formula; symmetry; system; method; remark; result
NiGe(001) contact to Ge(001) with phosphorus substituted for germanium at the interface; -; 1.03 × 10¹⁴ atoms per square centimeter; HSE06; "the contact is strongly strained; the reference site may not be converged; an idealized interface; the same calculation in r2SCAN failed its lab check"; "segregation energy (from the interior of Ge) -1.03 eV; segregation energy (from the interior of NiGe) -0.29 eV; partition energy (inside NiGe less inside Ge) -0.73 eV"
orthorhombic bismuth tungsten oxide (Bi2W2O9); Pbcn, orthorhombic; -; r2SCAN shifted to the HSE06 gap; -; "onset of direct absorption at 1 per μm 3.84 eV; calculated onset above band gap 0.25 eV; onset of direct absorption at 10 per μm 4.26 eV; direct absorption at 589 nm 0.00 per μm; efficiency of an ideal solar cell 0.5 μm thick by direct absorption 0.4 %"
orthorhombic Zr4C2P; Cmcm, orthorhombic; -; r²SCAN; -; "states at the Fermi level per eV per atom of its element (Zr 4d) 0.45; states at the Fermi level per eV per atom of its element (C 2p) 0.068; states at the Fermi level per eV per atom of its element (P 3p) 0.034"
VFeSb; F-43m; (100) surface; r2SCAN+rVV10; -; work function 3.6 eV